First-principles data

compound; space group; theory; ΔE(VB1–VB2) [eV]
C2H9GeNO; Pnma; r2SCAN+rVV10; 0.00